DFT-PBEsol run on MoWC2 (P-3m1) finished: cell volume per atom = 10.3 Å³/atom
PBEsol+DMFT at 600 K with a fixed double counting run on anti-post-perovskite V3PN finished: magnetic-ion character at the poorer band edge in DMFT, set to 0 if gapless or if a wide band determines the gap = 0.0 %
PET-MAD-S 1.6 (machine-learned potential) run on CdTe finished: κl,avg (300 K) = 5.914 W m⁻¹ K⁻¹, mean phonon thermal conductivity κph at 300 K, excluding phonon-isotope scattering = 6.045 W m⁻¹ K⁻¹; vs observed: thermal conductivity 0.06 W/(cm K), or 6 W/(m K) (298 K, approximate value)
DFT-r2SCAN run on TaVMoC2 (R3m) finished: ρλ figure of merit for c-axis transport = 6.943 10⁻¹⁶ Ω m²
DFT-r2SCAN run on CuNiSi2O6 (C2/c) finished: maximum local spin moment = 1.720 μ_B
HSEsol run on RbLiZnS2 (I-4m2) finished: calculated band-gap energy = 3.69 eV
DFT (LDA) run on fluorite-type TiH2, neutral titanium vacancy, 48-atom cell, Ti-rich (remark: doubtful: it includes the strain energy of another functional's geometry) finished: defect formation energy = 2.80 eV
r²SCAN+rVV10 run on La2Br (P-3m1) finished: largest local moment = 0.27 μ_B, saturation magnetization = 0.08 T, modulus of the electron spin polarization P(EF) = 11 %, energetic preference for ferromagnetism over the lowest-lying alternative ordering = 14.2 meV per magnetic atom
DFT-PBE run on rock-salt SrS (Fm-3m), +3.6% biaxial strain in the (001) plane (remark: doubtful) finished: electron effective mass m* = 0.44 m_e
DFT (LDA) run on (0001) LiFe6Ge4 surface (R-3m), 6.4 Å film finished: work function Φ = 4.95 eV
DFT-HSE06 run on La2SeS2 (Pnma) finished: formation energy per atom = -2.37 eV per atom
r²SCAN+U run on Zn2Fe3MoO8 (R-3m) finished: formation energy per atom = -1.75 eV per atom
DFT-r2SCAN run on ZrTi4CoSb2 (I4/mcm) finished: magnetization M = 0.37 Bohr magnetons per atom
r²SCANh run on CsInSe2 (C2/c) finished: magnetization M = 0.00 Bohr magnetons per atom
PBEsol+DMFT at 600 K run on MnO(OH) (Pmn21), double counting: following, kelvin: 600 finished: magnetic-ion character at the poorer band edge in DMFT, set to 0 if gapless or if a wide band determines the gap = 67 %
RPBE run on AuIn2 (Fm-3m) finished: electronic density of states near the Fermi level (within about 0.2 eV) = 0.340 states/eV per atom, mean Fermi speed = 11.68 10⁵ m/s
DFT-r2SCAN run on KNa2Zn3Sb3 (P-6m2) finished: cell volume per atom = 27.7 Å³/atom
r²SCAN, for the best-conducting or the mean polarisation run on Rb4Te (R-3m) finished: lowest plasmon energy for the most conductive or the average polarisation = 1.73 eV
phonons alone in r²SCAN, at 300 K run on 1T-RhTe2 (P-3m1) finished: electronic mean free path ℓ at T = 300 K calculated with r²SCAN = 4.2 nm
DFT-PBE run on Rb2HgO2 (I4/mmm), on the lattice of Cs2HgO2 finished: calculated band-gap energy = 2.04 eV
DFT-HSE06 run on Hg3Te2O4F4 (P-1) (remark: without LO-TO splitting) finished: highest phonon wavenumber at q = 0 (without LO–TO splitting) = 808 1/cm
DFT-r2SCAN run on CsCrF3 (P3121) finished: crystal density = 4.86 g/cm3, energy above the convex hull of competing phases = 83 meV per atom, cohesive energy = 4.22 eV per atom
r²SCAN+rVV10 run on antifluorite Li2S (Fm-3m) finished: crystal density = 1.67 g/cm3, energy above the convex hull of competing phases = -793 meV per atom, cohesive energy = 3.62 eV per atom; vs observed: density 1.66 g/cm³ (given as specific gravity), cohesive energy 247.9 kcal/mol
r²SCAN+D4 run on As2P5I3 (Cm) (remark: doubtful) finished: electronic density of states near the Fermi level (within about 0.2 eV) = 0.260 states/eV per atom